Computed values

[HSE06] InP, In vacancy paired with a Si-for-In substitution (remark: Si_In–v_In can rearrange into a lower defect; v_In can rearrange into a lower defect): binding energy of the complex for Fermi level in the middle of the gap (energy cost of separating the pair) = 0.73 eV, binding energy of the complex for Fermi level at the conduction band minimum (energy cost of separating the pair) = 0.94 eV
[HSE06] zinc-blende GeSi, F interstitial defect paired with a Ga-for-Si substitution, ordered alloy structure (remark: Ga_Si–F_i can rearrange into a lower defect; F_i can rearrange into a lower defect): binding energy of the complex for Ga_Si′ + F_i′ -> (Ga_Si-F_i)′′ (energy cost of separating the pair) = -0.36 eV
[PBE0] OZn, H interstitial defect paired with a Na-for-Zn substitution (remark: a level of Na_Zn may be missing): binding energy of the complex for Na_Zn′ + H_i• -> (Na_Zn-H_i)× (energy cost of separating the pair) = 0.99 eV
[HSE06] GaInO4Zn in P2/m, #10, Zn vacancy paired with a Sn-for-Ga substitution, ordered alloy structure: binding energy of the complex for Fermi level in the middle of the gap (energy cost of separating the pair) = 0.98 eV, binding energy of the complex for Fermi level at the conduction band minimum (energy cost of separating the pair) = 0.98 eV